DFT results

We ran DFT (r2SCAN) on Sc₂CrInC (space group No. 123) and found that its Sc 3d PDOS at EF (states/eV/Sc atom) is 0.44, its Cr 3d PDOS at EF (states/eV/Cr atom) is 0.57, its In 5s PDOS at EF (states/eV/In atom) is 0.029, its In 5p PDOS at EF (states/eV/In atom) is 0.28 and its C 2p PDOS at EF (states/eV/C atom) is 0.14.

We ran r²SCAN+SOC on Ba₄Ga (space group No. 87) and found that its E_form is -0.21 eV atom⁻¹.